{"formula": "CaYGaGe", "sg": "Amm2", "xc": "DFT-r2SCAN", "⟨ε2^inter⟩ (800–2500 nm)": 16}
{"formula": "Ni2Ga2Al intermetallic", "sg": "P-3m1, No. 164", "xc": "DFT-r2SCAN", "shortest Ni–Ga distance [Å]": 2.41, "shortest Ni–Al distance [Å]": 2.42}